Calculated properties

| Formula | Space group | Case | Functional | Magnetic moment [μB/atom] |
|---|---|---|---|---|
| CdMnS2 (cadmium manganese sulfide) | Pmn2_1 | (1 0 0)-oriented surface, 4.1 Å film | DFT-PBEsol | 1.25 |
| CrBaHO2 | Cm | - | DFT-r2SCAN | 0.00 |